First-principles data

the learned potential PET-MAD, at its own relaxed structure and not DFT's predicts that K5BeO3I in Ima2 has a ML-potential formation energy E_form of -1.704 eV atom⁻¹ and a MLIP-predicted energy above the convex hull of competing phases of 62 meV atom⁻¹.